Simulation summary

crystal, symmetry, theory, Fröhlich polaron binding energy Ep (hole) [meV], binding energy Eb of the Frohlich electron polaron [meV]
TiGe2O6, C2/c, r2SCAN, 337, 271
cubic ordered In₀.₈₇₅Al₀.₁₂₅As, F4̄3m, r2SCAN, 7, 2